Simulation summary

According to DFT-r2SCAN, Ti2VAl in Fm-3m has a volume of the conventional unit cell of 255.8 Å³ and a number of atoms in the cell of 16.
At the DFT-r2SCAN level, BaCaMg2In4 in R-3m shows a volume of the conventional unit cell (hexagonal axes, 24 atoms) of 708.0 Å³.
According to r2SCANh, BeO in Pm-3n, cubic has a volume of the conventional unit cell of 99.77 Å³ and a number of formula units Z of 6.
According to DFT-r2SCAN, Ti7Si in Im-3m, cubic has a volume of the conventional unit cell of 267.0 Å³, a number of formula units Z of 2 and a volume per atom of 16.69 Å³.
At the DFT-r2SCAN level, Sc4Sb3Se in Cmmm shows a volume of the conventional unit cell of 387.2 Å³ and a number of atoms in the cell of 16.
According to DFT (LDA), ordered Sn0.5Ge0.5I2 in P2/m, monoclinic has a volume of the conventional unit cell (6 atoms) of 218.3 Å³ and a volume per atom of 36.38 Å³.
According to r2SCAN+rVV10, CsBaNb2Se6 in P-6m2, hexagonal has a volume of the conventional unit cell of 275.6 Å³ and a number of formula units Z of 1.
According to DFT-PBE, ZrTiV2Si8 in C222, orthorhombic has a volume of the conventional unit cell (24 atoms) of 340.0 Å³.
According to DFT-PBEsol, CrTi2ZrN4 in R3m, rhombohedral has a volume of the conventional unit cell (hexagonal axes, Z = 3) of 232.6 Å³ and a volume per atom of 9.692 Å³.
According to DFT-r2SCAN, ZrP2S6 in P4_2/m, tetragonal has a volume of the conventional unit cell of 441.5 Å³ and a number of atoms in the cell of 18.
At the DFT-r2SCAN level, Na6CuPt2O6 in Immm shows a volume of the conventional unit cell of 401.1 Å³ and a number of formula units Z of 2.
At the DFT-r2SCAN level, ordered GaAs0.375Sb0.625 in P3m1, trigonal shows a volume of the conventional unit cell (16 atoms) of 425.5 Å³.
At the DFT-HSE06 level, Li4SnSiS6 in Cm, monoclinic shows a volume of the conventional unit cell of 502.6 Å³, a number of atoms in the cell of 24 and a volume per atom of 20.94 Å³.
According to SevenNet-0 (machine-learned potential), Nb2P2SeS in C2, monoclinic has a volume of the conventional unit cell of 211.1 Å³ and a number of formula units Z of 2.
According to GFN1-xTB (tight binding), InAl3PAs3 in Pmm2, orthorhombic has a volume of the conventional unit cell of 182.5 Å³ and a number of formula units Z of 1.
At the B3LYP+SOC level, FrPbF3 in R3c, rhombohedral shows a volume of the conventional unit cell (hexagonal axes, 30 atoms) of 727.2 Å³.